Computed values

crystal & symmetry & system & theory & remark & result \\
\hline
MnGeTe₃ & R3̄, rhombohedral & - & hybrid DFT (HSE06) & - & computed band gap in one spin channel 1.38 eV \\
P63/mmc Ho(10-10) on Pnnm CrB4(101) & - & - & r2SCAN+rVV10 & - & work of separation 3.68 J m⁻²; closest atomic contact across the interface 2.48 angstrom; CPD -1.82 eV \\
NbWAu₂ & Pmmm, orthorhombic & at the lattice parameters of NbWIr₂ & SCAN & - & computed electronic band gap 0.00 eV \\
orthorhombic BeSiN₂ & - & substitutional O impurity at the N site (ON), 4a site (0.08, 0.13, 0.38), most favorable growth conditions for the defect & r2SCAN with HSE06 band edges & - & E_f(q = +1, EF = E_VBM) -2.27 eV; E_f(q = 0, EF = E_VBM) 3.38 eV; E_f(q = -1, EF = E_VBM) 8.26 eV \\
La₆Co₂Au & Immm, orthorhombic & - & DFT (r2SCAN) & - & La 5d contribution to N(EF) in states per eV per La atom 0.82; La 4f contribution to N(EF) in states per eV per La atom 0.081; Co 3d contribution to N(EF) in states per eV per Co atom 0.44; Au 5d contribution to N(EF) in states per eV per Au atom 0.070 \\
Rb₂HCl & P4/mmm, tetragonal & - & r2SCAN0 & doubtful: it includes the strain energy of another functional's geometry & excess enthalpy over a mechanical mixture of Fm3̄m RbCl and Fm3̄m RbH 26.06 meV per atom \\
Ni₃P(110)/Sb₂Te(0001) interface & - & - & r2SCAN+rVV10 & - & work of separation 1.19 J m⁻²; closest atomic contact across the interface 2.48 angstrom; CPD 0.54 eV \\
CuMnHfS4 & Imma & - & DFT (r2SCAN) & - & K/G 2.41; longitudinal sound velocity 4.89 km s⁻¹; shear sound velocity 2.53 km s⁻¹; vm 2.83 km s⁻¹; θD 315 K; minimum lattice thermal conductivity κ_min 0.78 W m⁻¹ K⁻¹ \\